Task: estimate the r²SCAN+rVV10 result for KLiTcCl$_6$ (space group P$\bar{3}$1c).
Answer: ΔH$_f$ -1.6 eV/atom

Q: What does r²SCAN with HSE06 band edges give for V$_{K}$ in KTaS$_5$ (space group P2$_1$/c) (4e site at (0.35, 0.64, 0.93), most favorable growth conditions for the defect) (remark: further charges may be stable)?
A: The ΔE$_f$(q = +1) with the Fermi energy at the VBM is 0.35 eV and the ΔE$_f$(q = -1) with the Fermi energy at the VBM is 1.41 eV.

Q: What does DFT-r2SCAN give for Sr$_3$Zn$_2$Ge$_4$ (space group C2/m)?
A: The elastic modulus c$_{44}$ is 43.2 GPa, the elastic modulus c$_{55}$ is 42.4 GPa, the elastic modulus c$_{66}$ is 42.9 GPa, the elastic modulus c$_{15}$ is -6.4 GPa, the elastic modulus c$_{25}$ is -7.7 GPa and the elastic modulus c$_{35}$ is -13.6 GPa.

Task: estimate the strained cells' stresses (r²SCAN) result for Cu$_3$TaTe$_2$Se$_2$ (space group Cmm2) (temperature: 900, bands: hse06, carriers: electrons, doping: 19).
Answer: longitudinal modulus C$_L$ as entered in AMSET 68 GPa

Q: What does BEEF-vdW give for Ni$_6$Mn$_5$Fe (space group C2/m) (remark: doubtful)?
A: The density of states within about 0.4 eV of the Fermi energy is 1.287 states/eV per atom, the spin polarisation in the vicinity of the Fermi level is 0.74 % and the max. atomic spin moment m$_s$ is 2.572 μB.

Task: estimate the DFT-r2SCAN result for CaPdF$_6$ (space group P$\bar{3}$1c).
Answer: electron Fröhlich parameter α$_e$ 8.42, Fröhlich coupling constant α for holes 8.58 and mean longitudinal optical phonon energy 50 meV

Q: What does DFT-r2SCAN give for Co5MnSe8 (space group F-43m)?
A: The T$_{Curie}$ is 281 K and the magnon bandwidth is 48 meV.

Task: estimate the DFT-r2SCAN result for MnNiPtAl (space group F$\bar{4}$3m).
Answer: Mn atomic magnetic moment μ(Mn) 3.86 μB, Ni atomic magnetic moment μ(Ni) 0.60 μB and Pt atomic magnetic moment μ(Pt) 0.27 μB

Q: What does DFT (LDA) give for HfFeCoGa (space group F$\bar{4}$3m)?
A: The density of states within about 0.4 eV of the Fermi energy is 0.529 states/eV per atom.

Task: estimate the DFT-r2SCAN result for CuBS$_2$ (space group P2$_1$).
Answer: convex hull distance ΔE$_{hull}$ 68 meV per atom, cohesion energy 4.38 eV/atom and theoretical density 3.64 g/cm3

Task: estimate the DFT-r2SCAN result for Sc5Sn (space group Cmmm) (remark: metallic, and in good metals electrons carry most of the heat).
Answer: Pugh's ratio B/G 1.64, longitudinal sound velocity v$_L$ 5.41 km/s, shear wave velocity 3.14 km/s, mean sound velocity v$_m$ 3.48 km/s, Debye temperature 361 K and κ$_{min}$ 0.79 W m-1 K-1

Task: estimate the DFT-r2SCAN result for BaBiO(AsO$_4$) (space group C2/m).
Answer: valence-band separation E$_{v1}$ − E$_{v2}$ 0.15 eV

Task: estimate the DFT-r2SCAN result for La$_2$Pd$_9$Al$_{16}$ (space group Immm).
Answer: La 5d orbital occupancy per atom 2.2, E$_F$-referenced center of mass of the occupied La 5d partial DOS -2.29 eV, La 4f orbital occupancy per atom 0.2, E$_F$-referenced center of mass of the occupied La 4f partial DOS -1.81 eV, Pd 4d orbital occupancy per atom 9.3 and E$_F$-referenced center of mass of the occupied Pd 4d partial DOS -4.22 eV

Task: estimate the DFT-r2SCAN result for V$_{Ba}^{×}$ in BaErCuS$_3$ (space group Cmcm) (Ba-rich).
Answer: formation energy without structural relaxation 6.40 eV and change in net magnetisation with 4f moments omitted 0.0 μB

Task: estimate the DFT-r2SCAN result for Pd6AuZn (space group C2/m) (remark: metallic, and in good metals electrons carry most of the heat).
Answer: Pugh's ratio B/G 3.87, longitudinal sound velocity v$_L$ 4.34 km/s, shear wave velocity 1.90 km/s, mean sound velocity v$_m$ 2.15 km/s, Debye temperature 259 K and κ$_{min}$ 0.74 W m-1 K-1

Q: What does r²SCAN+rVV10 with HSE06 band edges give for C2/m TaAs2(100) on P63/mmc MoS2(0001) (remark: this method failed a lab check: a barrier's change between two metals on one substrate)?
A: The n-type Schottky barrier is 0.472 eV and the p-type Schottky barrier is 0.974 eV.

Q: What does DFT-r2SCAN give for In2NpO6 (space group P42/mnm)?
A: The magnitude of m$_s$(Np) with SOC is 0.96 μB.

Task: estimate the r²SCAN + SOC result for holes in Ag2HgGeSeS3 (space group Cm) (remark: The undoped crystal's own electrons and holes change the coefficient by 10 μV/K or more up to 10¹⁹ per cm³ at 600 K and up to 10²⁰ at 900 K, and the second set's often at heavier doping and lower temperature too. Those values, of which some even have their sign reversed, hang on the gap, and on giving electrons and holes the same relaxation time. r2SCAN usually makes a gap too narrow. HSE06 gives these bands a gap of 1.04 eV).
Answer: (S²σ/τ)_max at room temperature 20 ×10¹⁰ W/(m K² s), (S²σ/τ)_max at T = 600 K 41 ×10¹⁰ W/(m K² s) and (S²σ/τ)_max at T = 900 K 56 ×10¹⁰ W/(m K² s)

Q: What does DFT-r2SCAN give for V$_4$Ni$_2$N (space group Fd$\bar{3}$m)?
A: The V 3d orbital occupancy per atom is 3.9, the E$_F$-referenced center of mass of the occupied V 3d partial DOS is -2.13 eV, the Ni 3d orbital occupancy per atom is 8.8, the E$_F$-referenced center of mass of the occupied Ni 3d partial DOS is -2.65 eV, the N 2p orbital occupancy per atom is 4.1 and the E$_F$-referenced center of mass of the occupied N 2p partial DOS is -6.09 eV.

Q: What does DFT-r2SCAN give for Fr$_2$NaEuF$_6$ (space group Fm$\bar{3}$m)?
A: The magnetic moment is 0.6 μB per atom.

Task: estimate the DFT-r2SCAN result for MgRhIrSn (space group F$\bar{4}$3m).
Answer: interband part of Im ε(ω) at a photon energy of 3 eV 11 and interband part of Im ε(ω) at a photon energy of 5 eV 8.2

Q: What does DFT-r2SCAN give for KGaGeSe4 (space group I-4)?
A: The mean atomic volume is 30 Å^3/atom.

Task: estimate the DFT-r2SCAN result for Zn$_{12}$Sn (space group I4/mmm).
Answer: maximum ρλ over the transport axes 11.8 ×10⁻¹⁶ Ω m²

Q: What does r²SCAN+rVV10 give for the P6$_3$/mmc Ti$_2$GaN(0001)/Fm$\bar{3}$m ErAs(100) interface?
A: The work of separation is 2.61 J/m^2, the shortest film–substrate distance is 2.57 Å and the contact potential difference Φ(Ti$_2$GaN) − Φ(ErAs) is 0.77 eV.

Task: estimate the r²SCAN+rVV10 result for P21/m MoTe2(001) on C2/c ZnSiO3(110) (remark: this method failed a lab check: work of separation).
Answer: work of separation 0.38 J/m^2

Task: estimate the DFT-r2SCAN result for HfCoNi2 (space group P4/mmm).
Answer: L* value 84, CIELAB a* -5, CIELAB b* 3 and C* (CIELAB color) 6

Task: estimate the r²SCAN+rVV10 result for Rb$_3$Dy$_3$HfS$_8$ (space group R$\bar{3}$m).
Answer: hole effective mass m$_h$* in the (001) plane 0.59 m_0 and hole effective mass along the c axis 11 m_0

Q: What does DFT-HSE06 give for MgZr$_4$N$_6$ (space group C2)?
A: The ΔH$_f$ is -1.5 eV/atom.

Q: What does DFT-r2SCAN give for Sc$_5$Si$_2$As (space group I4/mcm)?
A: The mean Bader charge on scandium atoms is 1.31 e, the mean Bader charge on silicon atoms is -2.08 e and the mean Bader charge on arsenic atoms is -2.18 e.

Task: estimate the DFT-r2SCAN result for Mg5Rh6Si (space group Cmmm) (remark: metallic, and in good metals electrons carry most of the heat).
Answer: Pugh's ratio B/G 1.83, longitudinal sound velocity v$_L$ 5.73 km/s, shear wave velocity 3.22 km/s, mean sound velocity v$_m$ 3.58 km/s, Debye temperature 440 K and κ$_{min}$ 1.2 W m-1 K-1

Task: estimate the DFT-HSE06 result for a substitutionally disordered alloy of CuMo$_{0.25}$W$_{0.75}$O$_4$ (space group P$\bar{1}$).
Answer: calculated electronic band gap 3.4 eV

Q: What does r²SCAN+rVV10 give for CsKTl$_2$Te$_2$ (space group P$\bar{3}$m1)?
A: The convex hull distance ΔE$_{hull}$ is 22 meV per atom, the cohesion energy is 2.70 eV/atom, the theoretical density is 6.07 g/cm3 and the SOC-corrected formation energy is -0.769 eV/atom.